Computed values

When Ti3Mo2Ni in P4/mmm is calculated with PBEsol+SOC, the density of states within about 0.2 eV of the Fermi level is 1.094 states/eV per atom. When VGeSi in I4mm is calculated with WC, the density of states within about 0.2 eV of the Fermi level is 0.417 states/eV per atom and the mean Fermi velocity is 4.880 10⁵ m/s. When the (11-20) surface plane of Mg4PtSi2 in R-3m (d_slab = 4.4 Å) is calculated with HISS, the density of states within about 0.2 eV of the Fermi level is 0.300 states/eV per atom. When AgZn4 in C2/m is calculated with HSE12s, the density of states within about 0.2 eV of the Fermi level is 0.241 states/eV per atom.